crystal, space group, system, functional, result
(NixMg1−x)2V2O7 (x = 0.875), P2_1/c, random alloy, HSE06 hybrid DFT, calculated electronic band gap 3.88 eV
Na3Sc2UTe6, C2/m, -, r²SCAN+rVV10, b-axis electron effective mass 0.54 m_0; electron effective mass m_e* at 8° from a 0.55 m_0; electron effective mass at 8° from the normal to the ab plane 0.91 m_0
ScGa on 6H-SiC(0001), -, -, r2SCAN meta-GGA, interfacial energy γ 1.38 J/m2
RbTl2ZnCl5, I4/mcm, -, r²SCAN+rVV10 shifted to the HSE06 gap, refractive index n (λ → ∞) 1.93; high-frequency dielectric constant ε_∞ 3.72; real part of the complex refractive index at 589 nm 1.98; optical birefringence (λ → ∞) 0.034; birefringence (λ = 589 nm) 0.042; Abbe coefficient 24